Computed values

[DFT-r2SCAN] Ba2OsN4 (P2_1/m, #11): volume = 19.9 A^3/atom
[DFT-HSE06] V2MoO8 (Cmm2, #35), +2% uniaxial deformation along [100], cell otherwise fixed: calculated band gap = 2.19 eV
[DFT-r2SCAN] HfV3O6 (R-3, #148), -2.4% equibiaxial strain in (0001): strain energy Es = 12.85 meV/atom, mean biaxial stress (tension positive) = -7.013 GPa
[DFT-r2SCAN] Sc3Cu4Si4(001) surface (Immm, #71): surface energy per unit area = 1.83 J m⁻²
[WC] CsAlSi (P-6m2, #187), lattice fixed to that of RbAlSi (remark: doubtful: the gap is so narrow that the bands may be crossed or inverted): calculated minimum vertical band gap = 0.647 eV
[DFT-r2SCAN] Sr2Sb2O2S3 (C2/m): elastic stiffness constant C46 = -0.8 GPa
[DFT-HSE06] NbAuAl (P6_3/mmc, #194): softest optical mode frequency at q = 0 (negative if unstable) = 65.25 cm^-1
[r2SCAN+rVV10] Rb3K3CaBr8 (R-3m, #166): enthalpy of formation = -2.04 eV per atom
[r2SCAN+rVV10] C14H10O6U (C2/m): ratio of bulk to shear moduli (K/G) = 2.26, vl = 3.17 km s⁻¹, vt = 1.67 km s⁻¹, average speed of sound = 1.87 km s⁻¹, T_Debye = 254 K, lower limit of lattice thermal conductivity = 0.75 W/(m·K)
[mBJ] C2H8Cl2N4Se2Zn (P-1, #2) (remark: doubtful): hole effective mass mh* harmonically averaged over directions = 5.411 m_0
[HSE06 + SOC] ZnIn2SnSb4 (I-42m, #121): ratio of a-axis electrical conductivity to relaxation time at room temperature without doping = 0.012 ×10¹⁸ per Ω m s, ratio of a-axis electrical conductivity to relaxation time at 600 K without doping = 0.22 ×10¹⁸ per Ω m s, ratio of a-axis electrical conductivity to relaxation time at 900 K without doping = 0.75 ×10¹⁸ per Ω m s, conductivity-to-relaxation-time ratio (undoped, c direction, 300 K) = 0.011 ×10¹⁸ per Ω m s, conductivity-to-relaxation-time ratio (undoped, c direction, 600 K) = 0.20 ×10¹⁸ per Ω m s, conductivity-to-relaxation-time ratio (undoped, c direction, 900 K) = 0.67 ×10¹⁸ per Ω m s
[MS1] Ru2CuAl3 (Pmma, #51): average DOS within approximately ±0.4 eV of the Fermi level = 0.508 states/eV per atom
[DFT-r2SCAN] Na2GeTeO6 (P-31c), at 600 K: single-grain lattice thermal conductivity κl (a axis, 100 nm grain) = 4.2 W/(m·K), lattice thermal conductivity κL of an individual 100 nm crystallite along the b axis = 4.2 W/(m·K), lattice thermal conductivity κL of an individual 100 nm crystallite along the c axis = 1.4 W/(m·K)
[r2SCAN+rVV10] GaGeS3 (C2/m, #12): energy above the convex hull = 103 meV/atom, cohesive energy (E_coh) = 3.75 eV per atom, ρ = 3.65 g/cc
[DFT-r2SCAN] Co3Al (Pmmn, #59): enthalpy of formation = -0.14 eV per atom
[HSE06 with r2SCAN's spin-orbit shift] SnO/HfS3 van der Waals heterostructure: calculated Eg(HfS3) = 1.94 eV, calculated Eg(SnO) = 3.96 eV
[mTASK] C6H4ClNO (P2_1, #4), -1% equibiaxial strain in (100) (remark: doubtful): hole effective mass mh* harmonically averaged over directions = 3.760 m_0
[DFT-r2SCAN] Ca2Ag9In (R-3m): ε1 at 633 nm = -16, imaginary part of the relative permittivity at 633 nm = 8.7
[DFT-PBEsol] K2CuGa3Se6 (C2/c, #15): enthalpy of formation = -0.79 eV per atom
[DFT-r2SCAN] Ca3Au2Ge4 (C2/m, #12): rigidity modulus = 31.3 GPa, elastic modulus = 80.3 GPa, Poisson ratio = 0.28, ρ = 6.50 g/cc, bulk modulus under hydrostatic loading = 54.7 GPa, universal anisotropy = 0.76
[r2SCAN+rVV10] C12H11ClFeO (P2_1, #4): number of electrons in occupied 3d states per Fe atom = 6.7, occupied Fe 3d band center relative to the valence band maximum = -0.59 eV, number of electrons in occupied 1s states per H atom = 0.7, occupied H 1s band center relative to the valence band maximum = -6.83 eV, number of electrons in occupied 2p states per C atom = 2.8, occupied C 2p band center relative to the valence band maximum = -5.35 eV
[r2SCAN+rVV10] C8H6BrN3O (P-1): first-neighbor distance r(C–H) = 1.08 Å, N–N nearest-neighbor distance = 1.13 Å, first-neighbor distance r(C–O) = 1.22 Å, C–C nearest-neighbor distance = 1.38 Å, first-neighbor distance r(C–Br) = 1.89 Å
[DFT-r2SCAN] MgMo2O7 (P2_1/c, #14) (remark: without LO-TO splitting): highest optical phonon frequency at Γ = 1031 cm^-1
[DFT-r2SCAN] Cu3Zn2Si (P63/mmc): EFG tensor eigenvalue Vzz for Cu = -4.04 ×10²¹ V/m², EFG asymmetry parameter η at the Cu site = 0.29, magnitude of CQ(Cu) = 21.5 MHz, highest nuclear quadrupole resonance frequency of copper = 10.9 MHz, EFG tensor eigenvalue Vzz for Zn = -2.65 ×10²¹ V/m², EFG asymmetry parameter η at the Zn site = 0.00
[DFT-r2SCAN] V5Si3 on Si(110), with segregated Pd: interfacial energy = 1.09 J m⁻²
[DFT-r2SCAN] FeCoSn2 (P2/m), (100) surface, ending in half a plane of Fe over Co: surface relaxation Δz of the outer Fe atoms (relative to the slab center, outward positive) = -0.22 Å
[r2SCAN+U] FrCrF6 (C2/m, #12): first-neighbor distance r(Cr–F) = 1.76 Å, first-neighbor distance r(Fr–F) = 3.17 Å
[DFT-r2SCAN] BaZrGe2O7 (C2, #5), 300 K: median mean free path Λ of thermal energy carriers = 16 nm, median phonon group velocity (heat-carrying modes) = 2.7 km s⁻¹, median τ of heat-carrying phonons = 4.9 ps
[r2SCAN+rVV10] Ba3Ca3As2P4 (P-62m, #189): B0 = 47 GPa
[r2SCAN with HSE06 band edges] Bi2O3 (P21/c), interstitial Bi (remark: further charges may be stable): (+5/+3) charge transition level above the VBM = 0.55 eV, (+5/+3) charge transition level below the CBM = 2.79 eV, (+3/+1) charge transition level above the VBM = 1.74 eV, (+3/+1) charge transition level below the CBM = 1.60 eV
[r2SCAN+rVV10] Cs2KBP2 (C2/m, #12), 300 K: 50% quantile of the κL-weighted phonon frequency distribution for a 100 nm grain size = 26 cm^-1, 90% quantile of the κL-weighted phonon frequency distribution for a 100 nm grain size = 109 cm^-1
[DFT-HSE06] La2Ir3GaSi4 (P-4m2, #115), P = 6 GPa: average DOS within approximately ±0.2 eV of the Fermi level = 0.396 states/eV per atom